DFT results

Within r2SCAN, La2CeAu2Zn2Si4 (space group Immm) is found to have a density of states at the Fermi energy including spin-orbit interaction of 0.36 per eV per atom.

YReB4 (space group Pbam) was studied in r2SCAN, where its density of states at the Fermi energy including spin-orbit interaction equals 0.23 per eV per atom.

YIr2GaB (space group Cmcm) was studied in r2SCAN, where its density of states at the Fermi energy including spin-orbit interaction equals 0.38 per eV per atom.

Within r2SCAN, PaPdP2 (space group I4/mmm) is found to have a density of states at the Fermi energy including spin-orbit interaction of 0.32 per eV per atom.

Within r2SCAN+rVV10, NbW2Se4S2 (space group R3m) is found to have a density of states at the Fermi energy including spin-orbit interaction of 0.30 per eV per atom.

Sr8TlIn2 (space group C2/m) was studied in r2SCAN, where its density of states at the Fermi energy including spin-orbit interaction equals 0.30 per eV per atom.

Sr2FeHfO6 (space group P4/mmm) was studied in r2SCAN+U, where its density of states at the Fermi energy including spin-orbit interaction equals 0.07 per eV per atom.

Ba2La4Sb3O2 (space group I4/mmm) was studied in r2SCAN+rVV10, where its density of states at the Fermi energy including spin-orbit interaction equals 0.35 per eV per atom.

V3W6Cr2 (space group C2/m) was studied in r2SCAN, where its density of states at the Fermi energy including spin-orbit interaction equals 0.45 per eV per atom and its cohesive energy per atom with spin-orbit coupling (SOC) equals 6.04 eV atom⁻¹.

Ca2Pt4Zn3Ga (space group P-4m2) was studied in r2SCAN, where its density of states at the Fermi energy including spin-orbit interaction equals 0.33 per eV per atom.

Zr5ZnSb2 (space group I4/mcm) was studied in r2SCAN, where its density of states at the Fermi energy including spin-orbit interaction equals 0.60 per eV per atom.

La2PtCu3Al4 (space group P-4m2) was studied in r2SCAN, where its density of states at the Fermi energy including spin-orbit interaction equals 0.65 per eV per atom and its cohesive energy per atom with spin-orbit coupling (SOC) equals 4.48 eV atom⁻¹.

Pt3Bi2 (space group Ibam) was studied in r2SCAN, where its density of states at the Fermi energy including spin-orbit interaction equals 0.32 per eV per atom.

Within r2SCAN+rVV10, rocksalt cerium monotelluride is found to have a density of states at the Fermi energy including spin-orbit interaction of 1.99 per eV per atom.

CaNi4Sn (space group F-43m) was studied in r2SCAN, where its density of states at the Fermi energy including spin-orbit interaction equals 0.81 per eV per atom.

Within r2SCAN, Pt2Cu3 (space group C2/m) is found to have a density of states at the Fermi energy including spin-orbit interaction of 0.52 per eV per atom and a cohesive energy per atom with spin-orbit coupling (SOC) of 4.52 eV atom⁻¹.

Sc4Mg5Hf (space group P4/mmm) was studied in r2SCAN, where its density of states at the Fermi energy including spin-orbit interaction equals 0.91 per eV per atom and its cohesive energy per atom with spin-orbit coupling (SOC) equals 3.05 eV atom⁻¹.

Within r2SCAN, Ti4GaSb (space group P4/mcc) is found to have a density of states at the Fermi energy including spin-orbit interaction of 0.55 per eV per atom.

HfNb2C3 (space group Immm) was studied in r2SCAN, where its density of states at the Fermi energy including spin-orbit interaction equals 0.29 per eV per atom and its cohesive energy per atom with spin-orbit coupling (SOC) equals 7.73 eV atom⁻¹.

Within r2SCAN, Ir5Ga6 (space group Immm) is found to have a density of states at the Fermi energy including spin-orbit interaction of 0.32 per eV per atom.

RhPtP (space group F-43m) was studied in r2SCAN, where its density of states at the Fermi energy including spin-orbit interaction equals 0.50 per eV per atom and its cohesive energy per atom with spin-orbit coupling (SOC) equals 5.17 eV atom⁻¹.

NbVTe4 (space group P2/m) was studied in r2SCAN+rVV10, where its density of states at the Fermi energy including spin-orbit interaction equals 0.30 per eV per atom.

Within r2SCAN, MnPd3Pt3 (space group R-3) is found to have a density of states at the Fermi energy including spin-orbit interaction of 1.08 per eV per atom.

Within r2SCAN, CrNiIr (space group Imm2) is found to have a density of states at the Fermi energy including spin-orbit interaction of 0.76 per eV per atom and a cohesive energy per atom with spin-orbit coupling (SOC) of 4.91 eV atom⁻¹.